First-principles data

Crystal & Space group & System & Theory & Third-order anharmonic force in classically sampled thermal configurations as a percent of the harmonic force & Percentage contribution of four-phonon processes to the scattering of heat-carrying phonons & Percentage of lattice thermal conductivity from wave-like tunnelling \\
\hline
In₂TeSe₄ & No. 87 & at 300 K & r2SCAN+rVV10 & 18 & 11 & 2 \\
La₂O(CN₂)₂ & No. 15 & at 300 K & r2SCAN meta-GGA & 15 & 9 & 8 \\
rock-salt calcium monotelluride & - & at 300 K & r2SCAN+rVV10 & 19 & 13 & 0.00 \\
T′-phase praseodymium cuprate & - & at 600 K & r2SCAN meta-GGA & 23 & 13 & 12 \\
SnV₃O₈ & No. 1 & at 600 K & r2SCAN+U & 21 & 4 & 14 \\
Li2W2O7 & P-1 & at 300 K & r2SCAN meta-GGA & 15 & 7 & 9 \\
BiIn₂Se₄I & No. 62 & at 300 K & r2SCAN+rVV10 & 19 & 15 & 20 \\
ZnGa2Te3S & P1 & at 600 K & r2SCAN+rVV10 & 26 & 15 & 2 \\
monoclinic sodium aluminum hexafluoride & - & at 300 K & r2SCAN meta-GGA & 19 & 24 & 38 \\
Mg₂B₂₄C & No. 118 & at 300 K & r2SCAN meta-GGA & 12 & 8 & 7 \\
MgB₂C₂ & No. 64 & at 600 K & r2SCAN meta-GGA & 14 & 8 & 16 \\
MnGa₂AlS₆ & No. 15 & at 600 K & r2SCAN meta-GGA & 25 & 17 & 17 \\
NaGeO(AsO₄) & No. 15 & at 300 K & r2SCAN meta-GGA & 15 & 7 & 9 \\
Zr2TiNi4Sb4 & I-42m & at 600 K & r2SCAN meta-GGA & 19 & 5 & 5 \\
Mg2MnF6 & P-31m & at 600 K & r2SCAN+U & 27 & 13 & 16 \\
orthorhombic triiron boride & - & at 600 K & r2SCAN meta-GGA & 19 & 12 & 7 \\